{"compound": "Ca₄Rh₂Au₂CN", "space_group": "I4/mmm, no. 139", "method": "WC", "volume of the unit cell [Å³]": 377.7, "number of atoms in the cell": 20}
{"compound": "GaAl₃B₄N₈", "space_group": "Pmm2, no. 25", "method": "PBE+D3(BJ)", "volume of the unit cell [Å³]": 171.8, "number of formula units Z": 1}
{"compound": "BaAuSiGe₂", "space_group": "I4mm, no. 107", "method": "r2SCAN+SOC", "volume of the unit cell (Z = 2) [Å³]": 217.8}
{"compound": "Ag3PO4", "space_group": "I-42m", "method": "r2SCANh", "volume of the unit cell (Z = 2) [Å³]": 227.8}
{"compound": "TiCoAl5", "space_group": "P4/mmm", "method": "DFT-PBEsol", "volume of the unit cell [Å³]": 104.9, "number of formula units Z": 1, "volume per atom [Å³]": 14.99}
{"compound": "Al₃NAsSb", "space_group": "P3m1, no. 156", "method": "DFT (LDA)", "volume of the unit cell (6 atoms) [Å³]": 117.2, "volume per atom [Å³]": 19.53}
{"compound": "Zn₃Ag", "space_group": "Cmmm, no. 65", "method": "PET-OMat-S (machine-learned potential)", "volume of the unit cell [Å³]": 125.8, "number of atoms in the cell": 8}
{"compound": "Cu₄Cd₂SiGeS₈", "space_group": "Amm2, no. 38", "method": "DFT-r2SCAN", "volume of the unit cell [Å³]": 621.9, "number of formula units Z": 2, "volume per atom [Å³]": 19.43}